First-principles data

Within PET-OMat-S (machine-learned potential), Ag3Al5 in Cm (remark: without LO-TO splitting) is found to have an ω_max(Γ) of 322 1/cm.

InB3As4 in Cm was studied in MACE-MPA-0 (machine-learned potential) (remark: without LO-TO splitting), where its ω_max(Γ) equals 437 1/cm.

Within r2SCAN meta-GGA, BiTa7O19 in P6322 (remark: without LO-TO splitting) is found to have an ω_max(Γ) of 996 1/cm.

Within r2SCAN+U, V3OF5 in C2/m (remark: without LO-TO splitting) is found to have an ω_max(Γ) of 525 1/cm.

InAsS in P21/m (+1.6% uniaxial strain along [100]) was studied in DFT (PBEsol) (remark: without LO-TO splitting), where its ω_max(Γ) equals 283 1/cm.

Within HSE06 hybrid DFT, VPt in P4/mmm (-1% uniaxial strain along [001]) (remark: without LO-TO splitting) is found to have an ω_max(Γ) of 247 1/cm.

Within DFT (PBEsol), MnFe2Si in Fm-3m (+1.6% biaxial strain in the (110) plane) (remark: without LO-TO splitting) is found to have an ω_max(Γ) of 359 1/cm.

Ba3Sc2Cu2O5Se2 in I4/mmm was studied in HSE06 hybrid DFT (remark: without LO-TO splitting), where its ω_max(Γ) equals 724 1/cm.

Hf3Te2 in I4/mmm was studied in HSE06+D3(BJ) (remark: without LO-TO splitting), where its ω_max(Γ) equals 180 1/cm.

Within DFT (PBEsol), Cs3NaPd2H4 in Amm2 (remark: without LO-TO splitting) is found to have an ω_max(Γ) of 1741 1/cm.

Ti4N5 in I4/m was studied in GFN1-xTB (tight binding) (remark: without LO-TO splitting), where its ω_max(Γ) equals 461 1/cm.

vacancy-ordered double perovskite Cs2ZrCl6 was studied in r2SCAN+rVV10 (remark: without LO-TO splitting), where its ω_max(Γ) equals 324 1/cm.

Within r2SCAN meta-GGA, PdNiF6 in R-3 (+1.5% shear strain between [0001] and [11-20]) (remark: without LO-TO splitting) is found to have an ω_max(Γ) of 576 1/cm.

CdBe4S2Se3 in Imm2 (+3% uniaxial strain along [010]) was studied in DFT (PBEsol) (remark: without LO-TO splitting), where its ω_max(Γ) equals 583 1/cm.

In2ScAlAs4 in R3m (on the lattice of In2GaAlAs4) was studied in DFT (PBEsol) (remark: without LO-TO splitting), where its ω_max(Γ) equals 369 1/cm.

Within PET-OMat-S (machine-learned potential), Sr2HfSe4 in P21/m (remark: without LO-TO splitting) is found to have an ω_max(Γ) of 260 1/cm.

Na2MoBr6 in R-3 (-3% uniaxial strain along [11-20]) was studied in r2SCAN+rVV10 (remark: without LO-TO splitting), where its ω_max(Γ) equals 228 1/cm.

Within PET-OMAD-S (machine-learned potential), NbMoSi in P-62m (remark: without LO-TO splitting) is found to have an ω_max(Γ) of 453 1/cm.

Within r2SCAN+U, BaSr3Mn4O12 in P-6m2 (remark: without LO-TO splitting) is found to have an ω_max(Γ) of 796 1/cm.

BaMoPO6 in P312 was studied in PET-OMat-S (machine-learned potential) (remark: without LO-TO splitting), where its ω_max(Γ) equals 762 1/cm.

NiRh3Al8 in Pm-3m was studied in PET-OMat-S (machine-learned potential) (remark: without LO-TO splitting), where its ω_max(Γ) equals 332 1/cm.

Within PET-OMat-S (machine-learned potential), Cs2AuGaH6 in Cm (remark: doubtful: it relaxed to a cell whose proportions differ from the given one's by over 8%; without LO-TO splitting) is found to have an ω_max(Γ) of 2022 1/cm.

Ga4AsP3 in P-43m was studied in r2SCAN meta-GGA (remark: without LO-TO splitting), where its ω_max(Γ) equals 358 1/cm.

Within r2SCAN+D3(BJ), C6H6N2O2Te in P-1 (at 2 GPa) (remark: without LO-TO splitting) is found to have an ω_max(Γ) of 3463 1/cm.